First-principles data

Within WC, hcp La is found to have a unit cell volume (2 atoms) of 69.93 Å³ and a volume per atom of 34.96 Å³. Within r2SCAN, NpTaO5 (C2/c) is found to have a unit cell volume (28 atoms) of 389.8 Å³. Within PBEsol, ordered MnS0.5Te0.25Se0.25 (P-6m2) (remark: not the ground state; doubtful) is found to have a volume of the unit cell (8 atoms) of 136.5 Å³. CdPtNiPb (F-43m) was studied in HSE06, where its volume of the conventional unit cell (Z = 4) equals 280.0 Å³. Within PBEsol, BeCdZnTe3 (P3m1) is found to have a conventional cell volume of 167.6 Å³ and a number of formula units Z of 1. Within GFN1-xTB (tight binding), ordered Sn0.2Ge0.8 (R3m) is found to have a cell volume (hexagonal axes) of 776.1 Å³ and a number of atoms in the cell of 30. Sr2Zn3As2O2 (I4/mmm) was studied in r2SCAN, where its unit cell volume equals 316.1 Å³ and its number of atoms in the cell equals 18. Cd2Hg2Zn4Se5S3 (Pm) was studied in PBEsol, where its unit-cell volume equals 385.4 Å³ and its number of formula units Z equals 1. Within HSE06, Ga3Al5O12 (C2/c) is found to have a unit-cell volume (80 atoms) of 766.4 Å³ and a volume per atom of 9.580 Å³. FeP3N6 (P1) was studied in r2SCAN+rVV10, where its unit cell volume equals 115.4 Å³ and its number of atoms in the cell equals 10. Within PET-MAD-S 1.6 (machine-learned potential), AuCu2GaTe4 (Amm2) is found to have a cell volume of 438.2 Å³, a number of formula units Z of 2 and a volume per atom of 27.39 Å³. 3R-WS2 (R3m) was studied in GFN1-xTB (tight binding), where its unit cell volume (hexagonal axes) equals 152.5 Å³, its number of formula units Z equals 3 and its volume per atom equals 16.94 Å³.